Computed values

[r2SCAN meta-GGA] Gd2Ge3Zn6 [P-62m]: minimum zinc–germanium bond distance d_min = 2.48 Å, NN Zn–Zn separation = 2.48 Å, minimum gadolinium–germanium bond distance d_min = 3.09 Å
[r²SCAN+rVV10] Hf (10-11) [P63/mmc]/LaOS (201) [Cmce] stack (remark: this method failed a lab check: work of separation): work of separation = 3.63 J m-2